DFT results

Calculations on C₅H₈ClN₅O₆ [No. 2] with r²SCAN+rVV10 yield an electron mass 11° off the ab-plane normal of 1.9 m₀, an effective electron mass along a direction 9° from [010] of 4.9 m₀ and an effective mass of electrons normal to the (100) plane of 17 m₀.

With r²SCAN+rVV10, we obtain for Tl2HgI2F2 [C2/m] a hull distance of 5 meV per atom, an E_coh of 2.66 eV/atom, a D_calc of 7.70 g/cm^3 and a formation energy per atom including spin-orbit coupling of -1.161 eV/atom.

Calculations on Ni₃O₄ [No. 12] with r²SCAN+U yield a modulus of elasticity in shear of 61 GPa and an E of 164 GPa.

With HSE06 hybrid DFT, we obtain for P vacancy in BaMg2P2 [P-3m1] (remark: further charges may be stable) an ε(+3/+2) − Ev of 0.12 eV, an Ec − ε(+3/+2) of 1.67 eV, an ε(+2/+1) − Ev of 0.60 eV, an Ec − ε(+2/+1) of 1.19 eV, an ε(+1/0) − Ev of 1.76 eV and a donor ionization energy (+1/0) of 0.03 eV.

Calculations on ScAl2Si [Cmcm] with PET-MAD-S 1.6 (machine-learned potential) yield a cell volume per atom of 17.0 Å3/atom.

With r²SCAN+rVV10, we obtain for AgSbS [No. 62] a hull distance of 72 meV per atom, an E_coh of 3.12 eV/atom, a D_calc of 5.45 g/cm^3 and a formation energy per atom including spin-orbit coupling of -0.102 eV/atom.

Calculations on KBa₂P [No. 160] with r²SCAN+rVV10 yield an on-site magnetic moment m_K of 0.05 μB.

With r²SCAN+U+rVV10, we obtain for KCdCoCl₅ [No. 15] a me* along c of 4.8 m₀, an effective mass of electrons normal to the (100) plane of 12 m₀ and an electron effective mass along b of 14 m₀.

Calculations on Ba₂AgAu₆Si [No. 166] with r2SCAN meta-GGA yield an intraband plasma frequency of 4.17 eV, a root-mean-square Fermi velocity of 6.33 ×10⁵ m/s, a ρ0 × λ of 19.0 ×10⁻¹⁶ Ω m², a smallest intraband plasma frequency of 2.82 eV, a plasma frequency along the direction where it is highest of 4.70 eV and a resistivity × MFP along the best axis of 15.2 ×10⁻¹⁶ Ω m².

With r2SCAN meta-GGA, we obtain for platinum(II) oxide (PtO) [No. 131] a unit cell dimension a of 3.128 angstrom, a lattice constant c of 5.301 angstrom, a D_calc of 13.52 g/cm^3, an average distance from each atom to its closest neighbor of 2.050 angstrom and an average nearest-neighbor distance around O (CN = 4) of 2.050 angstrom. Measurements on PtO (P42/mmc) find a = 3.046, c = 5.348 Å (tetragonal, PtS type) and a density of 14.1 g/cm³.

Calculations on Ti3SO5 [P31m] with r²SCAN+D3(BJ) (remark: doubtful) yield an average electron effective mass of 1.84 m₀.

With r2SCAN meta-GGA, we obtain for Ni₆PtB₃ [No. 11] an intraband plasma frequency of 3.23 eV, a root-mean-square Fermi velocity of 2.83 ×10⁵ m/s, a ρ0 × λ of 14.4 ×10⁻¹⁶ Ω m², a smallest intraband plasma frequency of 2.91 eV, a plasma frequency along the direction where it is highest of 3.55 eV and a resistivity × MFP along the best axis of 11.9 ×10⁻¹⁶ Ω m².

Calculations on a silicon–vacancy defect pair (Si_In–V_In) in cubic indium oxide with HSE06 hybrid DFT (remark: the host may rearrange around Si_In–v_In(+1)) yield an association energy for Fermi energy at mid-gap (positive if bound) of 1.25 eV.

Calculations on Be on Al's site next to Si on Al's site in zinc-blende AlAs [F-43m] with HSE06 hybrid DFT yield an association energy for (Be_Al-Si_Al)⁰ formed from Be_Al⁻¹ + Si_Al⁺¹ (positive if bound) of 0.36 eV.

With HSE06+SOC, we obtain for Zn0.5625Cd0.4375S/MgS on GaAs(001) a CBO (MgS − Zn₀.₅₆₂₅Cd₀.₄₃₇₅S) of 0.945 eV, a VBO (Zn₀.₅₆₂₅Cd₀.₄₃₇₅S − MgS) of 0.993 eV, a theoretical band gap of Zn₀.₅₆₂₅Cd₀.₄₃₇₅S of 2.596 eV and a theoretical band gap of MgS of 4.534 eV.

Calculations on Sm2MgGe2 [P4/mbm] with r2SCAN meta-GGA yield a phonon contribution to the Helmholtz free energy (T = 50 K) of 26 meV per atom, a phonon contribution to the Helmholtz free energy (T = 100 K) of 22 meV per atom, a phonon contribution to the Helmholtz free energy (T = 200 K) of 1 meV per atom, a phonon contribution to the Helmholtz free energy (T = 298 K) of -32 meV per atom, a phonon contribution to the Helmholtz free energy (T = 600 K) of -175 meV per atom and a phonon contribution to the Helmholtz free energy (T = 1000 K) of -425 meV per atom.

Calculations on a sulfur-on-mercury antisite defect (S_Hg) in ordered Mg₀.₇₅Hg₀.₂₅S [No. 31] with r²SCAN with HSE06 band edges yield an ε(+2/+1) − Ev of 0.44 eV, an Ec − ε(+2/+1) of 2.78 eV, an ε(+1/0) − Ev of 0.92 eV, a donor ionization energy (+1/0) of 2.30 eV, an acceptor ionization energy (0/-1) of 2.09 eV and an Ec − ε(0/-1) of 1.13 eV.

Calculations on GdAl₃ [No. 166] with r2SCAN meta-GGA yield an E_f of -0.44 eV/atom.

With r²SCAN+rVV10, we obtain for BaAgAuGeS₄ [No. 5] a second-order elastic constant C46 of -4.0 GPa.

Calculations on C₁₂H₂₈B₁₀Si₂ [No. 12] with r²SCAN+rVV10 shifted to the HSE06 gap yield a principal refractive index at 589 nm (axis inclined 4° to c) of 1.65, a refractive index at 589 nm for light polarized along b of 1.65 and a refractive index at 589 nm for light polarized almost perpendicular to the bc plane of 1.88.

Calculations on cotunnite hafnium oxide [No. 62] (300 K) with r2SCAN meta-GGA yield a lattice contribution to the thermal conductivity of 7.7 W/m-K, a lattice contribution to thermal conductivity in the isotopically pure limit of 7.7 W/m-K, a lattice thermal conductivity of a polycrystal with 100 nm grains of 6.1 W/m-K, a lattice heat diffusivity of 2.5 mm²/s, a constant-volume heat capacity of 3.12 MJ/(m³ K) and a heat-capacity-weighted phonon–phonon linewidth in per cent of frequency of 2.1. Measurements on HfO2 (phase not stated) find a thermal conductivity of 1.7 W/(m K) (298 K, typical insulator ceramic, specific gravity 9.0).

Calculations on Ta₂Co₁₂P₇ [No. 174] with r2SCAN meta-GGA yield an E_f of -0.56 eV/atom.

Calculations on SrMg5P4 [P-3m1] with SevenNet-0+D3(BJ) (machine-learned potential) yield a lowest optical-branch frequency at the BZ center (negative for an imaginary mode) of 74.97 cm-1.

Calculations on the (010) surface of HfAu₅ [No. 65] (12.0 Å slab) with HSE06 hybrid DFT yield an electron work function of 4.98 eV.

Calculations on cesium hexafluoroplatinate(IV) (Cs₂PtF₆) [No. 225] with HSE06 hybrid DFT yield a theoretical energy gap of 5.01 eV.

Calculations on CaRhAl₄ [No. 51] with r2SCAN meta-GGA yield an optical absorption per unit volume of a small spherical particle in water between 400 and 700 nm of 11 μm²/μm³ and an optical absorption per unit volume of a small spherical particle in water between 700 and 1350 nm of 5.2 μm²/μm³.

With r²SCAN+U, we obtain for CuCdO₂ [No. 13] a modulus of elasticity in shear of 48 GPa and an E of 129 GPa.

With r²SCAN+U, we obtain for MgNiCo₃O₈ [No. 166] (300 K) a lattice contribution to the thermal conductivity of 20 W/m-K, a lattice contribution to thermal conductivity in the isotopically pure limit of 21 W/m-K, a lattice thermal conductivity of a polycrystal with 100 nm grains of 12 W/m-K, a lattice heat diffusivity of 7.3 mm²/s, a constant-volume heat capacity of 2.82 MJ/(m³ K) and a heat-capacity-weighted phonon–phonon linewidth in per cent of frequency of 0.93.

With BEEF-vdW, we obtain for neodymium zirconate (Nd₂Zr₂O₇) [No. 227] (remark: without LO-TO splitting) a highest-frequency Γ mode without LO–TO splitting of 724 cm-1.

Calculations on Cr₂Pd₃Ir₃ [No. 69] with PET-OMat-S (machine-learned potential) yield a cell volume per atom of 14.2 Å3/atom.

Calculations on Y₂MgGa₉ [No. 123] with r2SCAN meta-GGA yield an unscreened Drude plasma energy of 6.41 eV, a smallest eigenvalue of the unscreened plasma frequency tensor of 5.88 eV, a lowest plasmon excitation energy of 14.06 eV, a localized surface plasmon resonance quality factor −ε1/ε2 at 633 nm of 0.72, a percentage of solar radiation absorbed by an opaque slab of 23 % and a visible light transmittance of a 10 nm film of 11 %.

Calculations on Au2ZnGa2 [P63/mmc] with r2SCAN meta-GGA yield a wavelength of the reflectance dip of 520 nm and a dip reflectivity R_dip of 64 %.